Compound & Symmetry & System & Method & Remark & Result & lab value \\
\hline
ordered Cs$_{0.5}$Li$_{0.5}$Cl & No. 129 & - & r²SCAN+rVV10 & - & band gap pressure coefficient 194 meV/GPa; calculated V(dE_g/dV) -4.24 eV; calculated rate of change of the minimum vertical gap with the natural logarithm of volume -4.11 eV; bulk modulus (K) 21.9 GPa & - \\
HfZrB4 & P6/mmm & - & r2SCAN & - & unit cell dimension a 3.151 Å; lattice constant c 7.035 Å; D$_{calc}$ 8.591 g/cm³; mean nearest-neighbor separation 2.056 Å & - \\
Pd$_5$SnP & No. 123 & - & r2SCAN & - & orbital-resolved DOS at E$_F$ for Pd 4d (eV⁻¹ per Pd atom) 0.32; orbital-resolved DOS at E$_F$ for Sn 5s (eV⁻¹ per Sn atom) 0.051; orbital-resolved DOS at E$_F$ for Sn 5p (eV⁻¹ per Sn atom) 0.58; orbital-resolved DOS at E$_F$ for P 3p (eV⁻¹ per P atom) 0.43 & - \\
NaTlInCl3 & P21/m & - & r²SCAN with spin–orbit coupling & - & valence-band spin splitting 0.00 meV; coefficient α of the SOC-induced valence-band spin splitting 0.00 eV Å; spin-orbit-induced spin splitting in the conduction band 0.00 meV; k-linear conduction-band spin-splitting coefficient 0.00 eV Å & - \\
rubidium strontium phosphate (RbSrPO$_4$) & No. 62 & - & r²SCAN with spin–orbit coupling & - & valence-band spin splitting 0.00 meV; coefficient α of the SOC-induced valence-band spin splitting 0.00 eV Å; spin-orbit-induced spin splitting in the conduction band 0.00 meV; k-linear conduction-band spin-splitting coefficient 0.00 eV Å & - \\
rock salt ytterbium monosulfide & - & - & HSEsol & - & static k value 14 & static permittivity 9.5 \\
Au5Ge & Cmmm & - & r2SCAN & elastically unstable & elastic constant C$_{44}$ -5.7 GPa; elastic constant C$_{55}$ 1.6 GPa; elastic constant C$_{66}$ 10.6 GPa & - \\
MgGeZn$_2$S$_4$ & No. 25 & - & r²SCAN+rVV10 & - & ΔH$_f$ -0.8 eV/atom & - \\
ML MoSSe (Se side down) supported on vanadium ditelluride & - & - & r²SCAN+rVV10 & - & ideal work of separation (unrelaxed) 0.290 J m-2; interfacial separation d$_{int}$ 3.659 Å; contact work function 4.832 eV; vacuum level shift on adding the 2D layer 0.748 eV & - \\
ordered Mg$_{0.25}$Hg$_{0.75}$Se & No. 215 & - & r²SCAN+rVV10 & - & D$_{calc}$ 6.93 g/cm³; decomposition energy (negative if stable) 37 meV/atom; cohesive energy 2.38 eV/atom & - \\
MoCo$_2$Ti & No. 123 & under 10 GPa pressure & r2SCAN & - & calculated bandgap 0.0 eV & - \\
Rh$_4$BiSb$_{12}$ & No. 204 & - & r2SCAN & - & Fermi-level density of states 0.26 per eV per atom & - \\
ordered Sc$_3$In$_{0.5}$Ga$_{0.5}$ & No. 123 & - & r2SCAN & - & gallium 4s occupation number per atom 1.3; band center ε_4s − E$_F$ of occupied Ga states -6.36 eV; gallium 4p occupation number per atom 2.9; band center ε_4p − E$_F$ of occupied Ga states -1.89 eV & - \\
thorium diselenide (ThSe$_2$) & No. 62 & for T = 600 K & r²SCAN+rVV10 & - & phonon thermal conductivity 0.87 W/m-K; k$_L$ (no isotope scattering) 0.88 W/m-K; lattice thermal conductivity at a grain size of 100 nm 0.77 W/m-K; thermal diffusivity due to phonons 0.54 mm²/s; heat capacity at constant volume (C$_v$) 1.61 MJ/(m³ K); specific-heat-weighted anharmonic phonon linewidth in percent of frequency 4.5 & - \\
K3GaF6 & R-3 & - & r²SCAN shifted to the HSE06 gap & - & n(0) 1.40; high-frequency dielectric constant 1.96; refractive index n (λ = 589 nm) 1.40; long-wavelength birefringence 0.002; birefringence at a wavelength of 589 nm 0.002; Abbe no. 110 & - \\
LiVFeSi & No. 216 & - & r2SCAN & - & mean Bader atomic volume of lithium 2.6 Å³; mean Bader atomic volume of vanadium 10.5 Å³; mean Bader atomic volume of iron 14.3 Å³; mean Bader atomic volume of silicon 16.1 Å³ & - \\